Simulation summary

AgScS2 (space group P3m1), element: Ag
functional: r2SCAN+rVV10, harmonic
upper bound over lower bound of the lowest forbidden phonon frequency range (DFT-r2SCAN, 1 if there is none): 1
r2SCAN ZPE: 34.7 meV/atom
r2SCAN vibrational entropy at 298 K: 141.6 J/(mol K)
average vibrational frequency of Ag (r2SCAN): 60 cm⁻¹
r²SCAN average force constant of silver: 43 N/m
one-dimensional root-mean-square displacement of silver at 0 K from r2SCAN: 0.0645 angstrom

tantalum digermanide (TaGe2) (space group Pnma, orthorhombic)
functional: r2SCAN, harmonic
upper bound over lower bound of the lowest forbidden phonon frequency range (DFT-r2SCAN, 1 if there is none): 1
r2SCAN ZPE: 30.5 meV/atom
r2SCAN vibrational entropy at 298 K: 98.7 J/(mol K)

Ga2Ag2Te3Se (space group C2, monoclinic)
functional: r2SCAN+rVV10, harmonic
upper bound over lower bound of the lowest forbidden phonon frequency range (DFT-r2SCAN, 1 if there is none): 1.21
r2SCAN ZPE: 22.7 meV/atom
r2SCAN vibrational entropy at 298 K: 349.6 J/(mol K)

Ga4HgSb4Te (space group R3m, rhombohedral)
functional: r2SCAN, harmonic
upper bound over lower bound of the lowest forbidden phonon frequency range (DFT-r2SCAN, 1 if there is none): 1.12
r2SCAN ZPE: 24.6 meV/atom
r2SCAN vibrational entropy at 298 K: 416 J/(mol K)

Na3BaGe3 (space group P63/m)
functional: r2SCAN, harmonic
upper bound over lower bound of the lowest forbidden phonon frequency range (DFT-r2SCAN, 1 if there is none): 1.08
r2SCAN ZPE: 23.1 meV/atom
r2SCAN vibrational entropy at 298 K: 282.1 J/(mol K)

HfPrF7 (space group P2_1, monoclinic)
functional: r2SCAN, harmonic
upper bound over lower bound of the lowest forbidden phonon frequency range (DFT-r2SCAN, 1 if there is none): 1.34
r2SCAN ZPE: 46.5 meV/atom
r2SCAN vibrational entropy at 298 K: 253.8 J/(mol K)

HoVO4 (space group I41/a)
functional: r2SCAN, harmonic
upper bound over lower bound of the lowest forbidden phonon frequency range (DFT-r2SCAN, 1 if there is none): 1.43
r2SCAN ZPE: 72.1 meV/atom
r2SCAN vibrational entropy at 298 K: 114.0 J/(mol K)

Sn16MgCu12Ca3O48 (space group Fmm2, orthorhombic), element: Mg
functional: harmonic phonons (r2SCAN, with PBEsol+U's Born charges)
upper bound over lower bound of the lowest forbidden phonon frequency range (DFT-r2SCAN, 1 if there is none): 1.05
r2SCAN ZPE: 65.2 meV/atom
r2SCAN vibrational entropy at 298 K: 1576 J/(mol K)
harmonic vibrational heat capacity at 298 K calculated with r2SCAN: 1536 J/(mol K)
average vibrational frequency of Mg (r2SCAN): 198 cm⁻¹
r²SCAN average force constant of magnesium: 78 N/m

Ni2Si3 (space group P6_3/mmc, hexagonal)
functional: r2SCAN, harmonic
upper bound over lower bound of the lowest forbidden phonon frequency range (DFT-r2SCAN, 1 if there is none): 1
r2SCAN ZPE: 49.9 meV/atom
r2SCAN vibrational entropy at 298 K: 111.5 J/(mol K)

La7LuCu16O32 (space group C2), element: Lu
functional: harmonic phonons (r2SCAN, with PBEsol+U's Born charges)
upper bound over lower bound of the lowest forbidden phonon frequency range (DFT-r2SCAN, 1 if there is none): 1
r2SCAN ZPE: 61.0 meV/atom
r2SCAN vibrational entropy at 298 K: 1148 J/(mol K)
harmonic vibrational heat capacity at 298 K calculated with r2SCAN: 1109 J/(mol K)
average vibrational frequency of Lu (r2SCAN): 118 cm⁻¹
r²SCAN average force constant of lutetium: 165 N/m

InSe3 (space group P1)
functional: r2SCAN+rVV10, harmonic
remark: relaxed again to a b axis 6% shorter than its try's
upper bound over lower bound of the lowest forbidden phonon frequency range (DFT-r2SCAN, 1 if there is none): 1.26
r2SCAN ZPE: 24.3 meV/atom
r2SCAN vibrational entropy at 298 K: 169.6 J/(mol K)

Sn2CaO5 (space group Pbam, orthorhombic)
functional: r2SCAN, harmonic
upper bound over lower bound of the lowest forbidden phonon frequency range (DFT-r2SCAN, 1 if there is none): 1
r2SCAN ZPE: 65.3 meV/atom
r2SCAN vibrational entropy at 298 K: 160.8 J/(mol K)

GeOF2 (space group Pna2_1, orthorhombic)
functional: r2SCAN+rVV10, harmonic
remark: relaxed again to a b axis 9% shorter than its try's
upper bound over lower bound of the lowest forbidden phonon frequency range (DFT-r2SCAN, 1 if there is none): 1.44
r2SCAN ZPE: 66.3 meV/atom
r2SCAN vibrational entropy at 298 K: 102.8 J/(mol K)

BaZn2As2O8 (space group R-3, rhombohedral)
functional: r2SCAN, harmonic
upper bound over lower bound of the lowest forbidden phonon frequency range (DFT-r2SCAN, 1 if there is none): 1.09
r2SCAN ZPE: 66.8 meV/atom
r2SCAN vibrational entropy at 298 K: 285 J/(mol K)

Ta3Ti5Ba3LiO21 (space group Cmc2_1, orthorhombic), element: Ti
functional: r2SCAN, harmonic
upper bound over lower bound of the lowest forbidden phonon frequency range (DFT-r2SCAN, 1 if there is none): 1.14
r2SCAN ZPE: 66.0 meV/atom
r2SCAN vibrational entropy at 298 K: 676 J/(mol K)
average vibrational frequency of Ti (r2SCAN): 313 cm⁻¹
r²SCAN average force constant of titanium: 350 N/m
one-dimensional root-mean-square displacement of titanium at 0 K from r2SCAN: 0.0398 angstrom

Sn2MgO5 (space group Cmcm, orthorhombic)
functional: r2SCAN, harmonic
upper bound over lower bound of the lowest forbidden phonon frequency range (DFT-r2SCAN, 1 if there is none): 1
r2SCAN ZPE: 69.9 meV/atom
r2SCAN vibrational entropy at 298 K: 144.0 J/(mol K)

ReNb2B2 (space group P4/mbm, tetragonal)
functional: r2SCAN, harmonic
upper bound over lower bound of the lowest forbidden phonon frequency range (DFT-r2SCAN, 1 if there is none): 1.76
r2SCAN ZPE: 62.8 meV/atom
r2SCAN vibrational entropy at 298 K: 98.5 J/(mol K)

WSn4O11 (space group P-1, triclinic)
functional: r2SCAN, harmonic
upper bound over lower bound of the lowest forbidden phonon frequency range (DFT-r2SCAN, 1 if there is none): 1.01
r2SCAN ZPE: 73.1 meV/atom
r2SCAN vibrational entropy at 298 K: 282 J/(mol K)

NdNiSi3 (space group Cmmm)
functional: r2SCAN, harmonic
upper bound over lower bound of the lowest forbidden phonon frequency range (DFT-r2SCAN, 1 if there is none): 1.02
r2SCAN ZPE: 43.6 meV/atom
r2SCAN vibrational entropy at 298 K: 131.5 J/(mol K)

Sc2ZnSe4 spinel
functional: r2SCAN, harmonic
upper bound over lower bound of the lowest forbidden phonon frequency range (DFT-r2SCAN, 1 if there is none): 1.05
r2SCAN ZPE: 29.6 meV/atom
r2SCAN vibrational entropy at 298 K: 242.9 J/(mol K)

Ga12NiO19 (space group R-3, rhombohedral)
functional: harmonic phonons (r2SCAN, with PBEsol+U's Born charges)
upper bound over lower bound of the lowest forbidden phonon frequency range (DFT-r2SCAN, 1 if there is none): 1.02
r2SCAN ZPE: 72.2 meV/atom
r2SCAN vibrational entropy at 298 K: 554 J/(mol K)
harmonic vibrational heat capacity at 298 K calculated with r2SCAN: 586 J/(mol K)

LiB2C5N (space group Pnma, orthorhombic)
functional: r2SCAN+rVV10, harmonic
upper bound over lower bound of the lowest forbidden phonon frequency range (DFT-r2SCAN, 1 if there is none): 1
r2SCAN ZPE: 149.3 meV/atom
r2SCAN vibrational entropy at 298 K: 66.6 J/(mol K)

SnIrTa (space group P4_2/mmc, tetragonal)
functional: r2SCAN, harmonic
upper bound over lower bound of the lowest forbidden phonon frequency range (DFT-r2SCAN, 1 if there is none): 1
r2SCAN ZPE: 28.4 meV/atom
r2SCAN vibrational entropy at 298 K: 103.8 J/(mol K)

InCdMgCuSe4 (space group I-4, tetragonal)
functional: r2SCAN+rVV10, harmonic
upper bound over lower bound of the lowest forbidden phonon frequency range (DFT-r2SCAN, 1 if there is none): 1.03
r2SCAN ZPE: 27.5 meV/atom
r2SCAN vibrational entropy at 298 K: 308.8 J/(mol K)